DFT results

With r2SCAN, we obtain for a sheet of ZrS2I2 an E_vac − E_CBM of 4.58 eV.

With linear response in PBEsol, we obtain for Ti6NbCN6 in R3m a λ_e-ph of 0.72.

With PBEsol, we obtain for dicalcium stannate in Pnma a softest optical mode frequency at q = 0 (negative if unstable) of 51.34 cm-1, an orientationally averaged electronic relative permittivity ε_r,∞ of 3.590 and a zero-frequency electronic refractive index (directional average) of 1.895.

With r2SCAN, we obtain for Fe3Pt7 in C2/m a bandgap calculated with spin–orbit coupling (SOC) of 0.00 eV.

With PBEsol, we obtain for A15 trimolybdenum silicide in Pm-3n a density of states within about 0.2 eV of the Fermi energy of 0.490 states/eV per atom, a G_VRH of 139.6 GPa, a polycrystalline Young's modulus (Hill) of 356.9 GPa, a C11 of 502.1 GPa, a C12 of 151.6 GPa and a C44 of 119.8 GPa. Experimentally, Mo3Si (Pm-3n) has a Young's modulus of 294.2 GPa (293 K), a C11 of 505 GPa (single crystal, nanoindentation) and a C44 of 130 GPa (single crystal, nanoindentation).

Calculations on PrRu2Ge2 in I4/mmm with r2SCAN yield an incompressibility of 132 GPa.

With r2SCAN+rVV10, we obtain for a NiSb(10-10)/AlF3(01-12) junction a shortest film–substrate distance of 2.92 Å and an interface dipole potential of -1.36 eV.

With LDA, we obtain for RbKSe in F-43m (remark: doubtful) a hole effective mass (harmonic mean over directions) of 2.233 m0.